Computed values

Within r²SCAN, IrAl3 (R-3m) (-2.4% uniaxial strain along [1-100]) (remark: doubtful) is found to have a Fermi velocity averaged over the Fermi surface of 6.816 10⁵ m/s.

Within LDA, CsCl-type CuPd is found to have a Fermi velocity averaged over the Fermi surface of 3.713 10⁵ m/s, an arithmetic mean of the Voigt and Reuss shear moduli of 56.37 GPa, an aggregate Young's modulus Y (VRH) of 154.9 GPa, an elastic stiffness coefficient c11 of 231.4 GPa, an elastic stiffness coefficient c12 of 191.3 GPa and an elastic stiffness coefficient c44 of 109.0 GPa.

RhIn3 (Pm-3m) was studied in GGA-PBEsol, where its Fermi velocity averaged over the Fermi surface equals 4.909 10⁵ m/s.

Within LDA, Pt2CuAl (I-4m2) (remark: doubtful) is found to have a Fermi velocity averaged over the Fermi surface of 6.776 10⁵ m/s.

alpha-nickel monosulfide (P63/mmc) was studied in r²SCAN (remark: doubtful), where its Fermi velocity averaged over the Fermi surface equals 3.471 10⁵ m/s.

Within WC, AgCuIn2 (P3m1) (remark: doubtful) is found to have a Fermi velocity averaged over the Fermi surface of 9.144 10⁵ m/s.

Within GGA-PBEsol, CrB-type calcium monosilicide (Cmcm) (at 6 GPa) (remark: doubtful) is found to have a Fermi velocity averaged over the Fermi surface of 3.423 10⁵ m/s.

Within optB88-vdW, barium monosilicide (Cmcm) (remark: doubtful) is found to have a Fermi velocity averaged over the Fermi surface of 3.017 10⁵ m/s.

RhAl3 (P-6m2) was studied in r²SCAN (remark: doubtful), where its Fermi velocity averaged over the Fermi surface equals 5.784 10⁵ m/s.

lanthanum monosulfide (P63/mmc) was studied in r²SCAN, where its Fermi velocity averaged over the Fermi surface equals 3.873 10⁵ m/s.

ordered Ta0.5Nb0.5P (P4/mmm) was studied in BLYP (remark: doubtful), where its Fermi velocity averaged over the Fermi surface equals 6.236 10⁵ m/s.

hcp metallic lead (P63/mmc) was studied in WC (remark: doubtful), where its Fermi velocity averaged over the Fermi surface equals 10.46 10⁵ m/s.

Within r²SCAN, WRe (Pm-3m) (remark: doubtful) is found to have a Fermi velocity averaged over the Fermi surface of 6.437 10⁵ m/s.

Within LDA, ZrTaAl2 (P4/mmm) (remark: doubtful) is found to have a Fermi velocity averaged over the Fermi surface of 5.050 10⁵ m/s.

D022 VAl3 (I4/mmm) was studied in r²SCAN, where its Fermi velocity averaged over the Fermi surface equals 2.342 10⁵ m/s.

Within GGA-PBE, NiAs-type ZrTe (P63/mmc) (remark: doubtful) is found to have a Fermi velocity averaged over the Fermi surface of 3.131 10⁵ m/s.

hexagonal nickel(II) telluride was studied in PW91 (remark: doubtful), where its Fermi velocity averaged over the Fermi surface equals 4.826 10⁵ m/s.

Within r²SCAN, B2 ZrRu (-1.5% biaxial strain in the (001) plane) (remark: doubtful) is found to have a Fermi velocity averaged over the Fermi surface of 6.821 10⁵ m/s.

nickeline (nickel arsenide) (+1% biaxial strain in the (0001) plane) was studied in r²SCAN (remark: doubtful), where its Fermi velocity averaged over the Fermi surface equals 5.691 10⁵ m/s.

Within GGA-PBEsol, ScIn3 (Pm-3m) (on the lattice of LaIn3) is found to have a Fermi velocity averaged over the Fermi surface of 6.114 10⁵ m/s.

Within GGA-PBEsol, ZnIn2 (Fm-3m) (on the lattice of AuIn2) (remark: doubtful) is found to have a Fermi velocity averaged over the Fermi surface of 13.73 10⁵ m/s.

B2 IrAl (-1.5% biaxial strain in the (001) plane) was studied in optB86b-vdW (remark: doubtful), where its Fermi velocity averaged over the Fermi surface equals 3.835 10⁵ m/s.

CaAl2 (P6/mmm) (started as P-3m1) was studied in r²SCAN (remark: doubtful), where its Fermi velocity averaged over the Fermi surface equals 8.157 10⁵ m/s.

hcp Re (P63/mmc) (at 2.5 GPa) was studied in GGA-PBEsol (remark: doubtful), where its Fermi velocity averaged over the Fermi surface equals 5.210 10⁵ m/s.

Within AM05, LaIn3 (Pm-3m) (remark: doubtful) is found to have a Fermi velocity averaged over the Fermi surface of 5.919 10⁵ m/s.

Cu3Au-type PdCu3 (on the lattice of AuCu3) was studied in PBE+SOC (remark: doubtful), where its Fermi velocity averaged over the Fermi surface equals 6.243 10⁵ m/s.

Within WC, fcc calcium (Fm-3m) (at 1.5 GPa) is found to have a Fermi velocity averaged over the Fermi surface of 3.291 10⁵ m/s.

Within r²SCAN, ordered In0.5Ga0.5As (R-3m) (on the lattice of InGaSb2) (remark: doubtful) is found to have a Fermi velocity averaged over the Fermi surface of 6.470 10⁵ m/s.

hexagonal close-packed magnesium metal was studied in WC (remark: doubtful), where its Fermi velocity averaged over the Fermi surface equals 9.364 10⁵ m/s.

ordered Hf0.5Ti0.5N (P-6m2) was studied in GGA-PBE (remark: doubtful), where its Fermi velocity averaged over the Fermi surface equals 3.992 10⁵ m/s.

CoFe2Ni (Pmm2) was studied in GGA-PBE (remark: doubtful), where its Fermi velocity averaged over the Fermi surface equals 2.409 10⁵ m/s.

Within GGA-PBE, L12 LuAl3 (Pm-3m) (remark: doubtful) is found to have a Fermi velocity averaged over the Fermi surface of 7.528 10⁵ m/s.